First-principles data

compound; space group; functional; result
AsI₃; #148; r2SCAN+rVV10; lattice energy 100.2 kJ/mol
PCl₃; #2; r2SCAN+D4; lattice energy 42.5 kJ/mol
C₂Cl₄F₂; #12; r2SCAN+rVV10; lattice energy 59.9 kJ/mol
SiH₂ClI system; -; Quantum ESPRESSO (B86bPBE-XDM); "lattice energy 50.2 kJ/mol; molar volume 66.6 cm³/mol"
N₂SeS₂O₂; #15; r2SCAN+D4; lattice energy 88.1 kJ/mol
PHF₄; #63; r2SCAN+D4; lattice energy 43.8 kJ/mol